Simulation summary

Compound	Symmetry	Functional	Unit-cell volume (8 atoms) [Å³]
Lu₂La₂Te₂SeS	P2/m	r2SCAN	219.9